Calculated properties

At the PBEsol level, W substituting for U (W_U) in high-pressure UO₃ (1/8 substitution) (remark: doubtful) shows an avg. dopant–NN distance (2 neighbors) of 1.819 angstrom.